DFT results

Within B3LYP, RbAgO2 in C2/c is found to have a calculated largest Eg near the Fermi energy of 3.123 eV and a calculated energy of the lowest unoccupied state relative to the highest occupied state of 3.123 eV.